Computed values

Calculations on triclinic B1 Cl1 Ge1 N2 (#1) with r²SCAN+rVV10 yield a crystallographic density D_x of 2.84 g/cc, an energy above the lowest-energy combination of other phases of 44 meV per atom and a cohesion energy of 5.15 eV atom⁻¹.